Simulation summary

tetragonal RuMnYGe2(103) surface (I-4m2), terminated by half a plane of Mn over Ru / DFT-r2SCAN / work function: 3.66 eV
Nb3Au2 (I4/mmm), (001) surface / DFT-r2SCAN / work function: 4.73 eV
ZnPt3O6 (Cmmm), (110) surface, ending in half a plane of ZnPt over 2 O / DFT-r2SCAN / work function: 5.12 eV
CaRu2C2 (I4/mmm), (100) surface, 3.8 Å film / HISS+SOC (remark: doubtful) / work function: 4.20 eV
delta-Sb2Te(01-11) surface / r2SCAN+rVV10 / work function: 4.28 eV
hexagonal Al5Ba5Si(10-10) surface (P-6m2), terminated by 2 Ba over 2 Al / DFT-r2SCAN / work function: 2.44 eV
cubic AlPd2(110) surface (Fm-3m) / DFT-PBEsol / work function: 4.70 eV
hexagonal Ga3Au2PdMg3(11-21) surface (P-62m), terminated by 2 Au over 2 Mg / DFT-r2SCAN / work function: 4.01 eV
hexagonal Ga3PtNb2(10-11) surface (P6_3/mmc), terminated by half a plane of Pt over 2 Ga / DFT-r2SCAN / work function: 4.39 eV
ordered GaTe0.5S0.5, Ga-site Zn (Zn_Ga) (next to 1 Ga and 3 Te) in a sheet, 1/18 substitution / MS-PBEl (remark: doubtful) / work function: 4.88 eV
tetragonal GaPdNb(110) surface (I4mm), thickness t = 8.2 Å / TM / work function: 4.28 eV
orthorhombic CuNiSc(101) surface (Pnma), non-spin-polarized / DFT-r2SCAN / work function: 3.63 eV
MoB (I41/amd), (105) surface / DFT-r2SCAN / work function: 4.95 eV
L12 Fe3Pt (Pm-3m), (100) surface, ending in FePt over 2 Fe / DFT-r2SCAN / work function: 4.60 eV
orthorhombic Al2EuGe(100) surface (Pnma), terminated by EuAl over Ge / DFT-r2SCAN / work function: 3.30 eV
cubic Pd10Mg5Si16(100) surface (F-43m), terminated by 2 Pd over 2 Mg / DFT-r2SCAN / work function: 4.48 eV
monoclinic ZrSc4O(001) surface (C2/c), terminated by half a plane of O over Sc / DFT-r2SCAN / work function: 3.12 eV
tetragonal Pt2NbMg(110) surface (P4/mmm), thickness t = 8.1 Å / DFT-HSE06 / work function: 4.47 eV
hexagonal ZnSrSi(0001) surface (P6_3/mmc), terminated by half a plane of Sr over ZnSi / DFT-r2SCAN / work function: 1.73 eV
Heusler SnZrCo2(111) surface (Fm-3m), terminated by half a plane of Co over Sn / DFT-r2SCAN / work function: 4.09 eV
tetragonal MoLaAsO(101) surface (P4/nmm), terminated by La over MoO / DFT-r2SCAN / work function: 2.45 eV
rhombohedral TaHf4C5(0001) surface (R-3m), terminated by half a plane of Hf over C, Hf, C, Hf, C and Hf / DFT-r2SCAN / work function: 2.97 eV
cubic CdZr3O(111) surface (Pm-3m) / DFT-r2SCAN / work function: 4.15 eV
RhPt3 (R-3m), (11-20) surface, 5.5 Å film / DFT-HSE06 / work function: 5.38 eV